Calculated properties

Boltzmann equation in r2SCAN predicts that langasite-type Ba3Fe3TaSi2O14 (remark: without scattering by spins) has a ratio of κL in the most conductive direction to that in the least conductive at 300 K (Boltzmann transport, r²SCAN) of 1.61, a lattice thermal conductivity along the least conductive direction at 300 K (BTE, r2SCAN) of 1.72 W/(m·K) and an avg. lattice thermal conductivity (LTC) at 300 K with the r2SCAN meta-GGA of 2.07 W/(m·K).
Boltzmann equation in r2SCAN+rVV10 gives orthorhombic CsPrMnTe3 (Cmcm, orthorhombic) (remark: without scattering by spins) a ratio of κL in the most conductive direction to that in the least conductive at 300 K (Boltzmann transport, r²SCAN) of 3.77, a lattice thermal conductivity along the least conductive direction at 300 K (BTE, r2SCAN) of 0.42 W/(m·K) and an average lattice thermal conductivity at 300 K (r2SCAN+rVV10) of 1 W/(m·K).